Calculated properties

Pb2GeSi2 (No. 166), in the unit cell of Sn2GeSi2 by r²SCAN -> mean nearest-neighbor separation 2.474 Å, average of the 4 shortest interatomic distances from the Pb site 2.722 Å